Computed values

With DFT-PBEsol, we obtain for ZrNbMo₂ [Fm3̄m, no. 225] a mean carrier speed at the Fermi energy of 5.562 10⁵ m/s, a polycrystalline shear modulus in the Voigt-Reuss-Hill approximation of 45.75 GPa, a Young's modulus E in the Hill approximation of 127.3 GPa, an elastic stiffness coefficient c11 of 307.0 GPa, an elastic stiffness coefficient c12 of 139.7 GPa and an elastic stiffness coefficient c44 of 29.80 GPa.